Q: What does r2SCAN with HSE06 band edges give for a vacant Al site (Va(Al)) in Al10ZnO16 (space group R3m) (3a site (0, 0, 0.62), most favorable growth conditions for the defect)?
A: The formation energy in the -2 charge state with the Fermi level at the valence band maximum is 8.20 eV and the formation energy in the -3 charge state with the Fermi level at the valence band maximum is 10.79 eV.

Task: estimate the r2SCAN result for CoGe2 (space group Fm-3m).
Answer: bulk modulus B 140 GPa

Task: estimate the AM05 result for Pb6SSeTe4 (space group Cm) (-3% (100) biaxial strain).
Answer: theoretical minimum direct energy gap 0.695 eV

Q: What does r2SCAN give for TaCrB (space group Pnma)?
A: The unscreened Drude ħω_p is 3.38 eV, the lowest principal unscreened plasma frequency is 2.99 eV, the first (lowest) plasmon energy is 23.01 eV, the absorptance averaged over the solar spectrum in the opaque limit is 43 %, the T_lum (film thickness 10 nm) is 19 % and the spectral width of the indefinite-permittivity range is 0.00 eV.

Task: estimate the r2SCAN+rVV10 result for K2GeTeS2 (space group C2/m).
Answer: hole effective mass along [010] 0.94 m₀, hole effective mass at 5° from the c axis 1.0 m₀ and hole eff. mass (5° from bc-plane normal) 2.0 m₀

Task: estimate the MACE-MPA-0+D3(BJ) (machine-learned potential) result for TiZr2S3H3Cl3 (space group Cm).
Answer: V/N 17.3 Å3/atom

Task: estimate the PBEsol result for Al4Pt2Co (space group R-3m).
Answer: formation energy -0.89 eV/atom

Q: What does PBEsol give for the (100) surface of Ir5Fe4V4 (space group I4/m) (film thickness 14.1 Å) (remark: doubtful)?
A: The density of states within about 0.2 eV of the Fermi energy is 1.019 states/eV per atom, the spin polarization near the Fermi level is -8.64 % and the largest atomic spin magnetic moment is 2.108 μB.

Q: What does r2SCAN+rVV10 give for tetragonal MgF2(110) on antifluorite Mg2Si(110)?
A: The separation work is 1.02 J/m2, the minimum distance across the interface d_min is 2.22 Å and the interface dipole potential is 0.173 eV.

Task: estimate the r2SCAN result for the (110) surface of Ca4AsNSe (space group I4mm) (ending in half a plane of Ca over Ca2AsNSe).
Answer: energy separation of unfilled surface states below the conduction-band bottom 0.14 eV and directionally averaged tensile surface stress 0.5 N/m

Q: What does r2SCAN+rVV10 give for SnSSe (space group P63mc)?
A: The a is 3.745 Å, the lattice parameter c is 12.24 Å, the volumetric mass density is 5.132 g/cm^3 and the average nearest-neighbor distance is 2.631 Å.

Task: estimate the r2SCAN+rVV10 result for the 189Os Mössbauer spectrum of La2Os2Cl (space group P63/mmc).
Answer: Os isomer shift relative to a ¹⁸⁹Ir source -2.33 mm/s

Q: What does r2SCAN+U give for Co6OF11 (space group Cm)?
A: The shear modulus is 31.0 GPa, the Young's modulus is 85.6 GPa, the ν is 0.38, the volumetric mass density is 4.65 g/cm^3, the bulk modulus of elasticity is 118 GPa and the universal anisotropy index A^U is 9.3.

Q: What does r2SCAN give for the (010) surface of CdCu2GeTe2S2 (space group Pmn21)?
A: The surface formation energy is 0.16 J/m2.

Task: estimate the r2SCAN+rVV10 result for C4H10DyN3O12 (space group P-1).
Answer: second-order elastic constant C11 48.2 GPa, second-order elastic constant C12 20.0 GPa, second-order elastic constant C13 21.9 GPa, second-order elastic constant C22 39.3 GPa, second-order elastic constant C23 17.8 GPa and second-order elastic constant C33 42.4 GPa

Q: What does HSE06+SOC give for electron transport in Al2Ag2GeO6 (space group C2/m)?
A: The maximum power factor per unit relaxation time (PF/τ) at 300 K is 3.3 ×10¹⁰ W/(m K² s), the maximum power factor per unit relaxation time (PF/τ) at 600 K is 9.2 ×10¹⁰ W/(m K² s) and the maximum power factor per unit relaxation time (PF/τ) at 900 K is 17 ×10¹⁰ W/(m K² s).

Q: What does r2SCAN give for ZnCa3Ge5O14 (space group P321) (remark: signs depend on the cell's orientation)?
A: The EO coefficient r11 is 3.10 pm/V and the EO coefficient r41 is -1.89 pm/V.

Task: estimate the PET-OMat-S (machine-learned potential) result for A15 RuCr3 (space group Pm-3n).
Answer: V/N 12.4 Å3/atom

Q: What does r2SCAN with HSE06 band edges give for N on Se's site in Cu2HgSiSe2S2 (space group Fmm2) (in the growth that favours it most) (remark: further charges may be stable)?
A: The defect formation enthalpy with the Fermi energy at midgap is 2.96 eV.

Task: estimate the HSE06 result for Pu2PaTl2S6 (space group C2/m).
Answer: theoretical electronic band gap 2.06 eV

Q: What does r2SCAN give for Al3Pd3Y2Ca (space group Amm2)?
A: The wavelength of the reflectance dip is 460 nm and the reflectivity at the dip wavelength is 42 %.

Task: estimate the r2SCAN result for SnAg2Sr3 (space group Cmmm).
Answer: 4d-projected local density of states at the Fermi level per eV per strontium atom 0.35, 4d-projected local density of states at the Fermi level per eV per silver atom 0.014, 5s-projected local density of states at the Fermi level per eV per tin atom 0.023 and 5p-projected local density of states at the Fermi level per eV per tin atom 0.37

Q: What does r2SCAN give for LaGdV2O8 (space group I-4m2)?
A: The magnitude of e²qQ/h at the Gd site is 40.7 MHz and the highest Gd NQR frequency is 20.4 MHz.

Q: What does r2SCAN give for La2In3Sn3 (space group Pmmm)?
A: The mean atoms-in-molecules (AIM) basin volume for La is 23.4 Å^3, the mean atoms-in-molecules (AIM) basin volume for In is 27.2 Å^3 and the mean atoms-in-molecules (AIM) basin volume for Sn is 30.2 Å^3.

Q: What does r2SCAN give for Au3Ba2Sb (space group Fmmm)?
A: The n(Sb 5p) per atom summed over filled states is 4.4 and the occupied Sb 5p band center relative to the Fermi level is -2.44 eV.

Q: What does r2SCAN give for amorphous B30Co59Ta11 alloy (remark: a learned potential made the glass; this method failed its lab check)?
A: The κph at 300 K is 0.70 W/mK.

Task: estimate the r2SCAN result for V4SiSe8 (space group F-43m).
Answer: mean V on-site force constant 156 N/m, mean Si on-site force constant 184 N/m and mean Se on-site force constant 131 N/m

Task: estimate the r2SCAN result for Ti2AlSr3O9 (space group P-3m1).
Answer: volume magnetization μ0M 0.064 T and Fermi-level spin polarization -51 %

Q: What does BEEF-vdW give for Ga5CoHf (space group P4/mmm)?
A: The theoretical electronic band gap is 0.00 eV.

Q: What does a dielectric-dependent hybrid+SOC give for β-Al0.25Ga1.75O3/β-Al1.5Ga0.5O3 on β-AlGaO3(010)?
A: The electron barrier from the first layer into the second layer is 1.28 eV, the theoretical Eg(first layer) is 5.47 eV and the theoretical Eg(second layer) is 6.93 eV.

Q: What does r2SCAN+U give for AlCoO3 (space group R32)?
A: The bulk modulus B is 265 GPa.

Q: What does r2SCAN give for Ga2BiO4 (space group I41/amd)?
A: The V/N is 15.9 Å3/atom.